DFT results

We ran r2SCAN meta-GGA on NiRhH2 (space group R-3m) and found that its largest atomic magnetic moment is 0.08 μB, its saturation magnetic polarisation J_s is 0.06 T, its magnitude of the spin polarization at the Fermi level is 17 % and its lowest energy among non-FM spin configurations, referenced to FM is 0.0 meV per magnetic atom.